Simulation summary

LaAuSnTe3 in P2_1/m
functional: r²SCAN+rVV10
energy above hull: 86 meV/atom
cohesive energy: 4.00 eV/atom
density: 7.44 g/cm³
formation energy with spin-orbit coupling: -0.822 eV/atom